Ni5CuGa4 (space group P4/mmm, No. 123) was studied in r²SCAN, where its absorption cross section per unit volume of a small sphere in water from 400 to 700 nm equals 26 μm²/μm³ and its absorption cross section per unit volume of a small sphere in water from 700 to 1350 nm equals 6.4 μm²/μm³. Au3Sn2Ge2 (space group C2/m) was studied in r²SCAN, where its absorption cross section per unit volume of a small sphere in water from 400 to 700 nm equals 9.7 μm²/μm³ and its absorption cross section per unit volume of a small sphere in water from 700 to 1350 nm equals 2.6 μm²/μm³.